HSE06 hybrid DFT gives the Ga(Si) defect in a-HfSiO4 (remark: this method missed its lab check; a learned potential made the glass; only 3 of 6 sites gave a value) a standard deviation over sites of the vertical level above valence band (charge -2 to -1) of 0.53 eV. r2SCAN meta-GGA gives MgZn4In in F-43m a mean Bader basin volume (Mg) of 6.8 Å³, a mean Bader basin volume (Zn) of 17.8 Å³ and a mean Bader basin volume (In) of 23.9 Å³. DFT (PBEsol) gives ordered CuIn0.5Ga0.5SeTe in C2 (ε_biax = +3% in the (001) plane, all other strains zero) a lowest optical phonon at the zone centre (negative if imaginary) of 56.53 cm⁻¹. DFT-LDA predicts that carbon bisulfide (CS2) in Cmce (at a pressure of 1.5 GPa) has a volume of 20 Å³ per atom.